Computed values

compound & symmetry & theory & result \\
\hline
cubic TaAl3 & Fm-3m & r2SCAN+SOC & conventional cell volume (Z = 4) 257.5 Å³ \\
orthorhombic TiMo3Se6Te2 & Imm2 & rev-vdW-DF2 & conventional cell volume (Z = 2) 526.1 Å³ \\
orthorhombic LaIrPb2 & Cmcm & r²SCAN & conventional cell volume 433.8 Å³; number of formula units Z 4; volume per atom 27.11 Å³ \\
trigonal GaAl2P3 & P3m1 & PET-OMAD-S+D3(BJ) (machine-learned potential) & conventional cell volume 119.0 Å³; number of formula units Z 1 \\
tetragonal PH4I & P4/nmm & MACE-MPA-0+D3(BJ) (machine-learned potential) & conventional cell volume (12 atoms) 190.3 Å³ \\
orthorhombic Cl & Cmce & rev-vdW-DF2 & conventional cell volume 206.3 Å³; number of atoms in the cell 8 \\
cubic V7Ge & Pm-3 & r2SCAN+rVV10 & conventional cell volume 105.7 Å³; number of atoms in the cell 8 \\
tetragonal CuAl2 & I4/mmm & PBEsol & conventional cell volume (Z = 2) 85.63 Å³ \\
monoclinic Cu2ZnSnSe4 & C2 & MACE-MPA-0 (machine-learned potential) & conventional cell volume (Z = 2) 383.2 Å³ \\
Yb2Be2NiSi2O10 & P21/c & r2SCAN+U & conventional cell volume (Z = 2) 341.0 Å³; volume per atom 10.03 Å³ \\
trigonal ZrSn2S5Se & P3m1 & HSE06+D3(BJ) & conventional cell volume 198.7 Å³; number of atoms in the cell 9 \\
chalcopyrite CuAlSe2 & - & r²SCAN & conventional cell volume (Z = 4) 345.8 Å³; volume per atom 21.61 Å³ \\